trigonal HfSSe$_{7}$Sn$_{3}$ [#156] | HSE06+D3(BJ) | volume of the conventional unit cell 288.7 Å³ | number of formula units Z 1